Simulation summary

compound & space group & system & method & DD-RSH-CAM acceptor transition level of the defect relative to the valence band maximum [eV] & distance of the deepest charge transition level from the closer band edge, calculated with DD-RSH-CAM [eV] & DD-RSH-CAM donor level of H$_{i}$ below the conduction band minimum [eV] & DD-RSH-CAM formation energy of H_i⁺ at the VBM referenced to H$_{2}$ gas [eV] \\
\hline
Ag2CdSiTeS3 & Cm & interstitial H & the study of a defect in DD-RSH-CAM (with r2SCAN's lattice and size correction) & 1.26 & 0.65 & 0.65 & 0.43 \\